{"compound": "LaSbOSe2", "space_group": "No. 11", "method": "r2SCAN", "unit-cell volume [Å³]": 250.3, "number of atoms in the cell": 10, "volume per atom [Å³]": 25.03}
{"compound": "FeBC", "space_group": "P63mc", "method": "PBE", "unit-cell volume [Å³]": 48.33, "number of atoms in the cell": 6}
{"compound": "Zn2TiTe4", "space_group": "No. 11", "method": "r2SCAN+rVV10", "unit-cell volume (42 atoms) [Å³]": 1165, "volume per atom [Å³]": 27.74}
{"compound": "YNi2Si2", "space_group": "I4/mmm", "method": "r2SCAN", "unit-cell volume [Å³]": 440.7, "number of formula units Z": 6, "volume per atom [Å³]": 14.69}